Computed values

r2SCAN predicts that aragonite-type europium(III) borate has a formation energy from the elements of -3.0 eV/atom.
r²SCAN+rVV10 predicts that C2CoLiN4 (C2/c, no. 15) has a formation energy from the elements of -0.2 eV/atom.
PBEsol gives AcF3 (Pmmn) a formation energy from the elements of -4.2 eV/atom.
PBEsol predicts that Mg2Ir3As (P63/mmc) has a formation energy from the elements of -0.3 eV/atom.